According to PBEsol, tetragonal MgZn$_2$O$_3$ (space group I4/mmm) (-0.75% axial strain in the [001] direction) has a volume of 9.6 Å³ per atom.